Calculated properties

NbV5Fe6 (Cmmm) / DFT-r2SCAN / density of states at the Fermi level: 0.80 per eV per atom
La4CoSn (C2/m) / DFT-r2SCAN / density of states at the Fermi level: 0.71 per eV per atom
Sc3AgGa12 (P4/mmm) / DFT-r2SCAN / density of states at the Fermi level: 0.36 per eV per atom
AgCoSe2 (P21/m) / DFT-r2SCAN / density of states at the Fermi level: 0.037 per eV per atom
A15 niobium-germanium (Pm-3n) / DFT-r2SCAN / density of states at the Fermi level: 1.34 per eV per atom
Sc4Au3Ge (R-3m) / DFT-r2SCAN / density of states at the Fermi level: 0.50 per eV per atom
Y3Co2 (Cmmm) / DFT-r2SCAN / density of states at the Fermi level: 0.46 per eV per atom
MAX-phase Mo2GaC / DFT-r2SCAN / density of states at the Fermi level: 0.54 per eV per atom
La2Pd3Sn5 (Ibam) / DFT-r2SCAN / density of states at the Fermi level: 0.33 per eV per atom
YPd6Ga4 (P-6m2) / DFT-r2SCAN / density of states at the Fermi level: 0.50 per eV per atom
MgIrPtGa (F-43m) / DFT-r2SCAN / density of states at the Fermi level: 0.38 per eV per atom
YFeC (Imma) / DFT-r2SCAN / density of states at the Fermi level: 0.19 per eV per atom
Cu2TiAl (Fm-3m) / DFT-r2SCAN / density of states at the Fermi level: 0.40 per eV per atom
yttrium monosilicide (YSi) (P2_1/m) / DFT-r2SCAN / density of states at the Fermi level: 0.45 per eV per atom
TiNi12Ge3 (P4/mmm) / DFT-r2SCAN / density of states at the Fermi level: 0.48 per eV per atom
La2InSb4 (P-4m2) / r²SCAN+rVV10 / density of states at the Fermi level: 0.25 per eV per atom
Au6InGa2 (C2/c) / DFT-r2SCAN / density of states at the Fermi level: 0.26 per eV per atom
V2W7 (P-3m1) / DFT-r2SCAN / density of states at the Fermi level: 0.38 per eV per atom
ordered ZrIn0.8Ga0.2 (P4/mmm) / DFT-r2SCAN / density of states at the Fermi level: 0.55 per eV per atom
MgNbFe4 (F-43m) / DFT-r2SCAN / density of states at the Fermi level: 0.33 per eV per atom
Ba5PdAu (C2/c) / DFT-r2SCAN / density of states at the Fermi level: 0.53 per eV per atom
TiFeP (P-62m) / DFT-r2SCAN / density of states at the Fermi level: 0.42 per eV per atom
MnZn2Al (P4/mmm) / DFT-r2SCAN / density of states at the Fermi level: 0.29 per eV per atom
Ba2Rh3IrSb4 (P-4m2) / DFT-r2SCAN / density of states at the Fermi level: 0.50 per eV per atom
Ca3AgGe3 (Cmcm) / DFT-r2SCAN / density of states at the Fermi level: 0.15 per eV per atom
Hf4AuAlN2 (P-6m2) / DFT-r2SCAN / density of states at the Fermi level: 0.31 per eV per atom
Sc3CoIr2Sn3 (P-62m) / DFT-r2SCAN / density of states at the Fermi level: 0.33 per eV per atom
NaCePu2Se4 (P2/m) / r²SCAN+rVV10 / density of states at the Fermi level: 0.49 per eV per atom
La6Ge3SeS2 (C2/m) / r²SCAN+rVV10 / density of states at the Fermi level: 0.19 per eV per atom
ScHfSnC (P-3m1) / DFT-r2SCAN / density of states at the Fermi level: 0.42 per eV per atom
ordered ScIn0.25Al0.75 (Pmma) / DFT-r2SCAN / density of states at the Fermi level: 0.45 per eV per atom
LiEuLuSe3 (C2/m) / DFT-r2SCAN / density of states at the Fermi level: 0.16 per eV per atom